First-principles data

SrGaAlTe4 [P4/nbm] | r2SCAN+SOC (remark: The undoped crystal's own electrons and holes change the coefficient by 10 μV/K or more up to 10¹⁸ per cm³ at 900 K, and the second set's often at heavier doping and lower temperature too. Those values hang on the gap, and on giving electrons and holes the same relaxation time. r2SCAN usually makes a gap too narrow. HSE06 gives these bands a gap of 1.33 eV) | undoped Seebeck coefficient (600 K): -436 μV/K | undoped Seebeck coefficient (900 K): -327 μV/K